At the HSEsol level, orthorhombic TiVO4 [No. 44] shows a magnetic moment of 1.00 μB/formula unit.
At the PBEsol level, rhombohedral RuMn3Se8 [No. 148] (remark: another spin order may be lower) shows a net moment per formula unit of 3.10 μB.